We ran r²SCAN on a neutral N-site vacancy (site 1 of 4) in Ti5NbC2N4 (P3m1) (48-atom simulation cell, with respect to the elemental phases) and found that its defect formation energy is 2.26 eV.
We ran vdW-DF-cx on a neutral Sb-site vacancy in ordered CaAuAs0.5Sb0.5 (P3m1) (24-atom simulation cell, with respect to the elemental phases) (remark: doubtful: it includes the strain energy of another functional's geometry) and found that its defect formation energy is 1.05 eV.
We ran PBEsol on a neutral Se-site vacancy (next to 4 Zn) in ordered Hg0.375Zn0.625S0.625Se0.375 (P3m1) (48-atom simulation cell, with respect to the elemental phases) and found that its defect formation energy is 3.58 eV.
When a neutral N-site vacancy in NiThN2 (P4/mmm) (N-rich conditions) is calculated with r²SCAN, the defect formation energy is 0.73 eV.
We ran r²SCAN on neutral C at an interstitial site in Ti4Nb3N7 (C2/m) (42-atom simulation cell, with respect to the elemental phases) and found that its defect formation energy is 4.82 eV.
We ran r²SCAN on a neutral Zr-site vacancy (site 3 of 3) in Zr3Ta5C8 (Cm) (48-atom simulation cell, with respect to the elemental phases) and found that its defect formation energy is 7.32 eV.
When neutral N on the As site (site 1 of 2) in InGa2N2As (P3m1) (48-atom simulation cell, with respect to the elemental phases) is calculated with vdW-DF3-opt2 (remark: doubtful: it includes the strain energy of another functional's geometry), the defect formation energy is -0.93 eV.
We ran r²SCAN on a neutral O-site vacancy in A-site-ordered perovskite NdCu3Ru4O12 (O-rich conditions) and found that its defect formation energy is 3.62 eV.